## CoPt₄ (No. 139)
r²SCAN results
energy above hull: 31 meV/atom
cohesive energy: 5.57 eV/atom
states at Fermi level: 1.04 per eV per atom
unenhanced Sommerfeld coefficient: 12.25 mJ/(mol K²)
density: 19.18 g/cm³
formation energy with spin-orbit coupling: -0.075 eV/atom